DFT results

Compound	Symmetry	Functional	Remark	Result
ScCuO2	C2/m	DFT-r2SCAN	-	unit cell volume 102.6 Å³; number of atoms in the cell 8
NaLaMgWO6	C2/m	DFT-r2SCAN	-	unit cell volume (40 atoms) 480.4 Å³
Ti2TaMo3	P4mm	DFT-r2SCAN	-	conventional cell volume (Z = 1) 97.17 Å³
Ti6Al2InN3	C2/m	SevenNet-0 (machine-learned potential)	-	unit cell volume 329.2 Å³; number of formula units Z 2
lead indium niobate	Amm2	DFT-r2SCAN	-	unit cell volume 290.6 Å³; number of formula units Z 2; volume per atom 14.53 Å³
GaPTe2Se2	P1	DFT (LDA)	doubtful: it relaxed to a cell whose proportions differ from the given one's by over 8%	volume of the conventional unit cell 162.4 Å³; number of formula units Z 1
barium metatantalate	P-31m	DFT-r2SCAN	-	volume of the unit cell (9 atoms) 140.9 Å³
In7P3As3Sb	Imm2	DFT-PBEsol	-	volume of the unit cell (28 atoms) 779.2 Å³; volume per atom 27.83 Å³
Cd6S5Te	P3m1	MACE-MPA-0 (machine-learned potential)	-	unit cell volume 334.8 Å³; number of formula units Z 1
AmI2·2H2O	C2/c	DFT-r2SCAN	-	cell volume (36 atoms) 637.9 Å³
beta1-Cu3Al	Fm-3m	DFT (LDA)	-	unit cell volume (Z = 4) 187.3 Å³; volume per atom 11.71 Å³
Rh2CoNi2Al5	C2/m	PET-OMat-S (machine-learned potential)	-	unit cell volume 253.0 Å³; number of atoms in the cell 20
TiFe2Zn	P4/mmm	DFT-PBEsol	doubtful	cell volume V (Z = 1) 49.11 Å³
dizirconium carbide	Pnma	DFT-r2SCAN	-	unit cell volume 208.2 Å³; number of formula units Z 4
Cs2Pb2Cl3Br3	Pmmm	MACE-MPA-0 (machine-learned potential)	-	cell volume V 407.4 Å³; number of formula units Z 1; volume per atom 40.74 Å³
RaSr2Sb2	P-3m1	r2SCAN+rVV10	-	unit-cell volume (Z = 1) 219.1 Å³
In4GeTe3	I4/mmm	DFT-r2SCAN	-	cell volume V (16 atoms) 454.0 Å³
ScGa2AlN4	I-4	DFT-r2SCAN	-	unit cell volume 190.4 Å³; number of formula units Z 2; volume per atom 11.90 Å³
Mg3N	R-3c	DFT-PBEsol	-	unit cell volume (hexagonal axes) 433.9 Å³; number of formula units Z 6; volume per atom 18.08 Å³
Sc2HfLi	P4/mmm	MACE-MPA-0 (machine-learned potential)	-	unit cell volume 90.41 Å³; number of formula units Z 1
SnSiP	P-3m1	optB86b-vdW	-	unit cell volume (Z = 4) 270.2 Å³
BaLaZnNbO6	P1	DFT-HSE06	-	unit cell volume (Z = 1) 132.1 Å³; volume per atom 13.21 Å³
Ge4SSeTe2	R-3m	PET-MAD-S 1.6 (machine-learned potential)	-	cell volume V (hexagonal axes) 573.0 Å³; number of formula units Z 3
TlFeCl4	Pmn21	DFT-PBE	-	volume of the unit cell (Z = 2) 419.2 Å³